Li6Cd5 in Ibam; GGA-PBEsol; calculated band-gap energy 0.00 eV
purple plague (AuAl2) in Fm-3m, -1% biaxial strain parallel to (001); r²SCAN; calculated band-gap energy 0.00 eV; vs expt.: unstrained AuAl2 (Fm-3m): band gap = 0 eV (a metal, no gap)